Computed values

Within r²SCAN, V3CoRh6 (P21/m) is found to have a first-neighbor distance r(Co–Rh) of 2.54 Å, a first-neighbor distance r(V–Rh) of 2.57 Å and a nearest-neighbour spacing d(Rh–Rh) of 2.63 Å.
tetragonal Pd<sub>15</sub>Hf<sub>4</sub>Mg (P4/mmm, tetragonal) was studied in r²SCAN, where its first-neighbor distance r(Hf–Pd) equals 2.72 Å, its nearest-neighbour spacing d(Pd–Pd) equals 2.80 Å and its first-neighbor distance r(Mg–Pd) equals 2.81 Å.
hexagonal ordered KZnSb<sub>0.5</sub>As<sub>0.5</sub> (P-6m2, hexagonal) was studied in r2SCAN+rVV10, where its first-neighbor distance r(Zn–As) equals 2.52 Å, its first-neighbor distance r(Zn–Sb) equals 2.52 Å and its first-neighbor distance r(K–Zn) equals 3.53 Å.
Within r2SCAN+U+rVV10, trigonal CrHgKCl<sub>6</sub> (P-31c, trigonal) is found to have a first-neighbor distance r(Cr–Cl) of 2.36 Å, a first-neighbor distance r(Hg–Cl) of 2.67 Å and a first-neighbor distance r(K–Cl) of 3.07 Å.
tetragonal Be<sub>4</sub>CdTe<sub>5</sub> (I-4m2, tetragonal) was studied in r2SCAN+rVV10, where its first-neighbor distance r(Be–Te) equals 2.45 Å and its first-neighbor distance r(Cd–Te) equals 2.78 Å.
Within r²SCAN, rhombohedral Ga<sub>4</sub>Co<sub>8</sub>Fe<sub>3</sub>Mn (R-3m, rhombohedral) is found to have a first-neighbor distance r(Fe–Co) of 2.42 Å, a first-neighbor distance r(Co–Ga) of 2.43 Å and a first-neighbor distance r(Mn–Co) of 2.47 Å.
tetragonal AgPt<sub>2</sub>Mn (P4/mmm, tetragonal) was studied in r²SCAN, where its first-neighbor distance r(Mn–Pt) equals 2.68 Å and its nearest-neighbour spacing d(Ag–Ag) equals 2.82 Å.
orthorhombic Al<sub>3</sub>CuYGd<sub>2</sub>Si<sub>2</sub> (Amm2, orthorhombic) was studied in r²SCAN, where its first-neighbor distance r(Cu–Al) equals 2.65 Å, its first-neighbor distance r(Al–Si) equals 2.71 Å, its first-neighbor distance r(Y–Cu) equals 2.80 Å and its first-neighbor distance r(Gd–Cu) equals 2.83 Å.
Within r²SCAN, orthorhombic GaCu<sub>2</sub>Ca<sub>6</sub> (Immm, orthorhombic) is found to have a nearest-neighbour spacing d(Cu–Cu) of 2.42 Å, a first-neighbor distance r(Ca–Cu) of 2.98 Å and a first-neighbor distance r(Ca–Ga) of 3.19 Å.
monoclinic AuIrLa<sub>4</sub> (P2<sub>1</sub>/m, monoclinic) was studied in r²SCAN, where its first-neighbor distance r(La–Ir) equals 2.77 Å and its first-neighbor distance r(La–Au) equals 3.02 Å.
Within r²SCAN, monoclinic Mo<sub>4</sub>W<sub>2</sub>Ta<sub>2</sub>Ti (C2/m, monoclinic) is found to have a nearest-neighbour spacing d(Mo–Mo) of 2.68 Å, a nearest-neighbour spacing d(W–W) of 2.69 Å, a first-neighbor distance r(Ti–Mo) of 2.75 Å and a first-neighbor distance r(Ta–Mo) of 2.76 Å.
Within r2SCAN+rVV10, monoclinic LaTl<sub>2</sub>KBr<sub>6</sub> (P2<sub>1</sub>/c, monoclinic) is found to have a first-neighbor distance r(La–Br) of 2.94 Å, a first-neighbor distance r(K–Br) of 3.20 Å and a first-neighbor distance r(Tl–Br) of 3.22 Å.
orthorhombic Ag<sub>3</sub>B<sub>6</sub>O<sub>10</sub>I (Pnma, orthorhombic) was studied in r²SCAN, where its first-neighbor distance r(B–O) equals 1.36 Å, its first-neighbor distance r(Ag–O) equals 2.36 Å and its first-neighbor distance r(Ag–I) equals 2.69 Å.
Within r²SCAN, triclinic Ca<sub>2</sub>B<sub>8</sub>O<sub>15</sub> (P-1, triclinic) is found to have a first-neighbor distance r(B–O) of 1.34 Å, a nearest-neighbour spacing d(O–O) of 1.50 Å and a first-neighbor distance r(Ca–O) of 2.31 Å.
trigonal In<sub>2</sub>Pt<sub>3</sub>NiLa<sub>2</sub> (P3m1, trigonal) was studied in r²SCAN, where its first-neighbor distance r(Ni–In) equals 2.68 Å, its first-neighbor distance r(Pt–In) equals 2.73 Å, its first-neighbor distance r(La–Ni) equals 2.86 Å and its first-neighbor distance r(La–Pt) equals 2.98 Å.
Within r2SCAN+rVV10, triclinic C<sub>22</sub>H<sub>14</sub>N<sub>4</sub>O<sub>4</sub> (P-1, triclinic) is found to have a first-neighbor distance r(H–N) of 1.01 Å, a first-neighbor distance r(C–H) of 1.08 Å, a nearest-neighbour spacing d(C–C) of 1.22 Å, a first-neighbor distance r(O–N) of 1.24 Å and a first-neighbor distance r(C–N) of 1.33 Å.